orthorhombic Pd2AuCu2 (Cmcm) / SevenNet-0 (machine-learned potential) / volume of the conventional unit cell 292.4 Å³ / number of atoms in the cell 20
rhombohedral Pb2CGe (R3m) / PET-MAD-S 1.6 (machine-learned potential) / unit-cell volume (hexagonal axes, 12 atoms) 303.2 Å³ / volume per atom 25.26 Å³
monoclinic CoRhAs2S2 (P2_1) / MACE-MPA-0 (machine-learned potential) / volume of the unit cell 189.3 Å³ / number of formula units Z 2 / volume per atom 15.78 Å³
monoclinic Fe2SiGe (P2_1) / PBEsol / unit cell volume (8 atoms) 91.59 Å³